DFT results

* Cr₃Sn₂Se₈ (C2/m, no. 12), at T = 600 K: r2SCAN cubic-to-harmonic force ratio in percent at classical thermal displacements 29, % of heat-carrying phonon scattering from 4ph processes 14, wave-like tunneling share of κL in percent 14
* AgMg₂F₆ (P4₂/mnm, no. 136): HSE06 calculated electronic band gap 2.62 eV
* Li₂EuSiSe₄ (I4̄2m, no. 121): r2SCAN electron effective mass m* 0.41 m_e
* ZnSn₂O₅ (Cmcm, no. 63): r²SCAN+SOC S (undoped, 900 K) -587 μV K⁻¹
* FeRh₂Zn (P4/mmm, no. 123): r2SCAN V/N 13.2 Å3/atom
* CsRb₂Bi (Fm3̄m, no. 225): PET-OMat-S (machine-learned potential) V/N 49.0 Å3/atom
* Sc₂NbZn (P4/mmm, no. 123), -3.6% biaxial strain parallel to (100), zero out-of-plane strain: HSE06 minimum optical phonon frequency ω_min at the Γ point (imaginary modes negative) 142.1 cm-1
* SrZn₄O₅ (P3m1, no. 156): a fit to the RPA's screening (on r²SCAN's bands) inverse range of the dielectric screening 1.34 Å⁻¹